First-principles data

Al5P3Sb2 (R3m), -4.5% biaxial strain in the (10-10) plane by PBEsol -> frequency of the lowest Γ-point optical mode (negative values denote imaginary frequencies) 29.34 cm-1
SrCu$_{2}$P (No. 119) by PET-OMat-S (machine-learned potential) -> frequency of the lowest Γ-point optical mode (negative values denote imaginary frequencies) 106.8 cm-1
AlB$_{2}$N$_{3}$ (No. 36), (001)-plane biaxial strain: +1% by PBEsol -> frequency of the lowest Γ-point optical mode (negative values denote imaginary frequencies) 208.0 cm-1, lattice thermal conductivity at room temperature, averaged over x, y and z 104.9 W/m·K, orientation-averaged phonon thermal conductivity at room temperature for isotopically pure material 109.2 W/m·K
Ir$_{5}$Tl (No. 65), at the lattice parameters of Pt$_{5}$Tl by r2SCAN -> frequency of the lowest Γ-point optical mode (negative values denote imaginary frequencies) 45.76 cm-1